| Crystal | Symmetry | Case | Functional | Remark | Result |
|---|---|---|---|---|---|
| NiInSn | F$\bar{4}$3m, No. 216 | - | r²SCAN | - | absorption cross section per particle volume (C$_{abs}$/V) for a small sphere immersed in water, 400 to 700 nm 13 μm²/μm³; absorption cross section per particle volume (C$_{abs}$/V) for a small sphere immersed in water, 700 to 1350 nm 8.1 μm²/μm³ |
| AlB2-type BaGa$_{2}$ | P6/mmm, No. 191 | (11$\bar{2}$0) slab, 17.5 Å thick film | r2SCAN+rVV10 | - | workfunction 3.17 eV |
| NaLu3Si2O9 | P21/c | - | r²SCAN | - | V/N 12.7 Å^3/atom |
| VFe$_{4}$Ga | Cmmm, No. 65 | - | r²SCAN | - | reflectance (λ = 450 nm) 55 %; reflectance (λ = 550 nm) 54 %; reflectance (λ = 633 nm) 55 %; reflectance (λ = 650 nm) 55 % |
| Zr$_{3}$MnAl$_{3}$Ge$_{2}$ | P$\bar{6}$2m, No. 189 | - | r²SCAN | - | principal EFG component V$_{zz}$ at the Ge site -4.78 ×10²¹ V/m²; asymmetry parameter of the electric field gradient at Ge 0.05; modulus of the germanium nuclear quadrupole coupling e²Qq/h 22.6 MHz; maximum germanium nuclear quadrupole resonance (NQR) frequency 3.77 MHz |
| InGa$_{2}$BP$_{4}$ | R3m, No. 160 | - | GFN1-xTB (tight binding) | - | frequency of the lowest Γ-point optical mode (negative values denote imaginary frequencies) 43.79 cm⁻¹ |
| MnNi$_{2}$Rh | P4/mmm, No. 123 | - | r²SCAN | metallic, and in good metals electrons carry most of the heat | ratio of bulk modulus to shear modulus 2.12; v$_{l}$ 5.50 km s⁻¹; transverse wave speed c$_{T}$ 2.96 km s⁻¹; average elastic wave velocity v$_{m}$ 3.30 km s⁻¹; Debye temperature θ$_{D}$ 428 K; minimum lattice thermal conductivity κ$_{min}$ 1.2 W/(m·K) |
| Rb$_{5}$GdMo$_{4}$O$_{16}$ | P2/m, No. 10 | - | r2SCAN+U | - | density 4.35 g/cc; energy relative to the most stable decomposition products 2 meV/atom |
| C$_{16}$H$_{8}$Cl$_{2}$Cu$_{2}$N$_{4}$O$_{2}$ | P$\bar{1}$, No. 2 | - | r2SCAN+SOC | The undoped crystal's own electrons and holes change the coefficient by 10 μV/K or more up to 10¹⁹ per cm³ at 300 K, up to 10²⁰ at 600 K and up to 10²¹ at 900 K, and the second set's often at heavier doping and lower temperature too. Those values hang on the gap, and on giving electrons and holes the same relaxation time. r2SCAN usually makes a gap too narrow. HSE06 gives these bands a gap of 0.80 eV; The holes are so heavy that they may hop rather than move in bands, which the calculation assumes | undoped Seebeck coefficient at 600 K in the density-of-states scattering model 146 uV/K; undoped Seebeck coefficient at 900 K in the density-of-states scattering model 169 uV/K |
| Co$_{3}$Se$_{4}$ | C2/c, No. 15 | double counting: fixed, bands: r2scan, kelvin: 600 | r2SCAN+DMFT at 600 K with a fixed double counting | - | magnetic-ion contribution to the states at the poorer edge of the DMFT gap (0 if there is no gap or a wide band sets it) 0.00 % |
| Pd$_{9}$AuSn$_{2}$ | P4/mmm, No. 123 | - | r²SCAN | - | Pd 4d PDOS at E$_{F}$ (states/eV/Pd atom) 0.70; Au 5d PDOS at E$_{F}$ (states/eV/Au atom) 0.31; Sn 5s PDOS at E$_{F}$ (states/eV/Sn atom) 0.15; Sn 5p PDOS at E$_{F}$ (states/eV/Sn atom) 0.31 |
| K$_{4}$InPu$_{3}$O$_{12}$ | I4/mmm, No. 139 | - | r²SCAN | - | n-type DOS effective mass 12 mₑ; conduction band effective density of states N$_{c}$ at 300 K 1.1e+21 cm^-3; CB1–CB2 separation within the CBM spin channel 0.00 eV; m$_{h}$ 4.3 mₑ; m$_{dh}$* 4.7 mₑ; effective DOS N$_{v}$ (T = 300 K) 2.5e+20 cm^-3 |